Computed values

r2SCAN predicts that AgGe₂SbTe₄ (space group R3m) has a magnetization M of 0.0 Bohr magnetons per atom.

HSE06 gives alpha-TeO₂ a static dielectric constant of 19. In the lab, it shows a static permittivity of 23.44 (single crystal).

PBE predicts that LaCu₂Si₂ (space group I4/mmm) has an electronic density of states near the Fermi level (within about 0.2 eV) of 0.264 states/eV per atom.

PBE predicts that Li₂YGa (space group Pmma) has a mean atomic volume of 21 Å^3/atom.